Formula & Symmetry & Method & Result \\
\hline
Y6RhGa2 & P-62m & r²SCAN & field gradient Vzz (Rh) 3.74 ×10²¹ V/m²; field gradient's asymmetry (Rh) 0.00; field gradient Vzz (Ga) 0.96 ×10²¹ V/m²; field gradient's asymmetry (Ga) 0.00; quadrupole coupling size (Ga) 3.96 MHz; highest NQR line (Ga) 1.98 MHz \\
Ta4FeZn & P4/mcc & r²SCAN & field gradient Vzz (Zn) 2.29 ×10²¹ V/m²; field gradient's asymmetry (Zn) 0.00; quadrupole coupling size (Zn) 6.76 MHz; highest NQR line (Zn) 2.03 MHz \\